r²SCAN+SOC predicts that CeCoGe3 (I4mm) has a cell volume V of 178.4 Å³, a number of formula units Z of 2 and a volume per atom of 17.84 Å³.
HSE06+D3 predicts that monoclinic hafnium trisulfide (P21/m) has a cell volume V of 156.4 Å³ and a number of formula units Z of 2.
DFT-r2SCAN predicts that Ba8Sn3Sb4O24 (Cmmm) has a cell volume V of 1125 Å³ and a number of atoms in the cell of 78.
DFT-PBEsol predicts that Sc3Ru4Zn (R-3m) has a cell volume V (hexagonal axes, Z = 3) of 364.4 Å³.
rev-vdW-DF2 predicts that trigonal Sc2Ge2Te5 (P-3m1) has a cell volume V of 256.8 Å³, a number of atoms in the cell of 9 and a volume per atom of 28.54 Å³.
DFT-HSE06 predicts that ScRhPd2 (P4/mmm) has a cell volume V (4 atoms) of 61.47 Å³.
r²SCAN+rVV10 predicts that trigonal IST (P-3m1) has a cell volume V of 172.9 Å³ and a number of atoms in the cell of 6.
DFT-PBEsol gives Na3SeH (Pm-3m) a cell volume V (Z = 1) of 90.42 Å³.
PET-OMat-S (machine-learned potential) gives B2 LuAu a cell volume V of 43.83 Å³ and a number of atoms in the cell of 2.
DFT (LDA) gives monoclinic Y4O4I3Br (Cm) a cell volume V of 568.2 Å³ and a number of formula units Z of 2.
PET-OMat-S+D3(BJ) (machine-learned potential) gives monoclinic ordered GeS0.25Se1.75 (C2) (remark: doubtful: it relaxed to a cell whose proportions differ from the given one's by over 8%) a cell volume V of 616.6 Å³, a number of atoms in the cell of 24 and a volume per atom of 25.69 Å³.
DFT-HSE06 gives PdCu4As (F-43m) a cell volume V (Z = 4) of 323.2 Å³.
PET-OMAD-S (machine-learned potential) gives monoclinic CdAl4SbAs3Se (Pm) a cell volume V of 499.2 Å³, a number of atoms in the cell of 20 and a volume per atom of 24.96 Å³.
DFT-HSE06 gives monoclinic MgZn2(AsO4)2 (P21/c) a cell volume V of 348.1 Å³, a number of formula units Z of 2 and a volume per atom of 13.39 Å³.
PET-OMat-S+D3(BJ) (machine-learned potential) gives monoclinic W2S3Se (Cm) a cell volume V of 437.3 Å³, a number of formula units Z of 4 and a volume per atom of 18.22 Å³.
PET-OMAD-S+D3(BJ) (machine-learned potential) predicts that monoclinic InSb3SSe5 (Cm) has a cell volume V of 479.9 Å³, a number of formula units Z of 2 and a volume per atom of 24.00 Å³.
GFN1-xTB (tight binding) gives CuAu-I Ga0.5Al0.5As a cell volume V of 91.25 Å³ and a number of atoms in the cell of 4.
EAM (force field) gives orthorhombic Cu3Ta13 (Amm2) a cell volume V of 542.8 Å³ and a number of atoms in the cell of 32.
DFT-PBE gives hexagonal SmNi6Sn6 (P6/mmm) a cell volume V of 223.9 Å³ and a number of atoms in the cell of 13.
DFT-PBEsol predicts that tetragonal ZrTi2Si2 (P4/mbm) has a cell volume V (Z = 2) of 159.0 Å³.
PET-MAD (a learned potential that was trained on r²SCAN), at its own relaxed structure and not DFT's gives orthorhombic zinc selenite (Pbca) a cell volume V of 538.4 Å³ and a number of atoms in the cell of 40.
DFT-r2SCAN predicts that tetragonal Nb5Mo4Cu (P4/mmm) has a cell volume V (Z = 1) of 163.5 Å³ and a volume per atom of 16.35 Å³.
PBE+U gives tetragonal GdRe4Si6 (I-42m) a cell volume V (22 atoms) of 383.7 Å³ and a volume per atom of 17.44 Å³.
HSE06+D3(BJ) gives triclinic PtS2Cl6 (P-1) a cell volume V (Z = 1) of 226.4 Å³.